DFT results

crystal  symmetry  case  functional  remark  result
Ca3La2UP6  C2/m  -  r²SCAN+rVV10  -  energy of formation -1.4 eV per atom
CaYPt4In2  P-6m2  -  r²SCAN  -  energy of formation -0.9 eV per atom
hexagonal Re(0001)/rhombohedral Ba3As2O8(0001) interface  -  -  r²SCAN+rVV10  this method failed a lab check: work of separation  work of separation 0.908 J/m²
TaI2Cl2  Immm  Cl vacancy  r²SCAN+rVV10 with HSE06 band edges  -  transition level above valence band (+1/0) 1.37 eV; transition level below conduction band (+1/0) 0.63 eV
Na2Ba3Cr4F20  P21/c  -  r²SCAN+U  -  mean electron mass 24.00 electron masses
Fe2IrO6  Pnnm  -  r²SCAN+U  -  electrons per atom (filled shells, Fe 3d) 5.6; band centre from the valence band top (filled shells, Fe 3d) -5.98 eV; electrons per atom (filled shells, Ir 5d) 6.1; band centre from the valence band top (filled shells, Ir 5d) -4.87 eV; electrons per atom (filled shells, O 2p) 5.0; band centre from the valence band top (filled shells, O 2p) -3.36 eV
Cr(110) on TaN(10−10) (tungsten carbide structure)  -  -  r²SCAN+rVV10  -  work of separation 3.38 J/m²; work of adhesion (at most twice the metal's surface energy) 3.38 J/m²; contact angle 85 degrees; spacing 1.78 Å
Rb2PtH4  P42/mnm  -  r²SCAN  -  mean electron mass 0.96 electron masses
MgNi2F6  P-31m  -  r²SCAN+U  -  electron density of states mass 32 m_e; effective density of conduction states at 300 K 4.5e+21 per cm³; distance to the next conduction band of its spin 0.04 eV; hole mass 27 m_e; hole density of states mass 26 m_e; effective density of valence states at 300 K 3.3e+21 per cm³
CuGaTeSe  Cc  V(Ga)^{0}, Ga-rich growth conditions  r²SCAN+rVV10  -  unrelaxed formation energy 2.48 eV
Ti2PtNiGe2  R3m  -  CAM-B3LYP  -  calculated band gap 3.6 eV
In2AlSb3  I-4m2  temperature: 300 K  r²SCAN+rVV10  -  cubic forces at classical thermal displacements percent of harmonic 18; four phonon percent of heat carrying phonons scattering 21; tunnelling percent of conductivity 1
YAg6Al6  Immm  -  r²SCAN  -  interband ε2 (0.5 eV) 72; interband ε2 (0.75 eV) 34; interband ε2 (1 eV) 28; interband ε2 (1.25 eV) 28; interband ε2 (1.5 eV) 25; interband ε2 (2 eV) 25
amorphous Ge16Ga8Se49.4S26.6  -  -  a learned potential  -  density 3.572 g/cm³; number density 33.225 atoms/nm³; mean coordination 2.511
MgFeGa  P4/nmm  -  r²SCAN  -  absorption of a small sphere in water (400 to 700 nm) 18 μm²/μm³; absorption of a small sphere in water (700 to 1350 nm) 6.0 μm²/μm³
tetradymite (Bi2Te2S)  -  one bismuth and one tellurium atom with their lattice sites swapped, charge: 0  r²SCAN+rVV10  -  energy to exchange two nearby atoms 1.50 eV